NbOS, freestanding sheet
functional: PBE
average DOS within approximately ±0.2 eV of the Fermi level: 1.193 states/eV per atom

B2 LaIn
functional: LDA
average DOS within approximately ±0.2 eV of the Fermi level: 0.635 states/eV per atom
mean Fermi velocity ⟨v<sub>F</sub>⟩: 3.154 10⁵ m/s
Hill-averaged shear modulus G<sub>H</sub>: 21.38 GPa
VRH-averaged elastic modulus E: 57.22 GPa
c<sub>11</sub>: 69.11 GPa
c<sub>12</sub>: 53.96 GPa

Si<sub>3</sub>CGe<sub>2</sub> (P3m1, #156)
functional: LDA
average DOS within approximately ±0.2 eV of the Fermi level: 0.132 states/eV per atom

NiCuGa (P3m1)
functional: LDA
average DOS within approximately ±0.2 eV of the Fermi level: 0.542 states/eV per atom
mean Fermi velocity ⟨v<sub>F</sub>⟩: 4.917 10⁵ m/s